Calculated properties

| compound | space group | case | method | lattice contribution to the thermal conductivity [W/(m K)] | lattice thermal conductivity κ_pure of isotopically pure material [W/(m K)] | lattice thermal conductivity at a grain size of 100 nm [W/(m K)] | lattice contribution to the thermal diffusivity [mm²/s] | isochoric volumetric heat capacity [MJ/(m³ K)] | anharmonic phonon line width in % of frequency (heat-capacity-weighted average) |
|---|---|---|---|---|---|---|---|---|---|
| Li2CeP2 | P-3m1, #164 | evaluated at temperature T = 300 K | r2SCAN | 9.6 | 9.7 | 5.3 | 5.2 | 1.84 | 1.2 |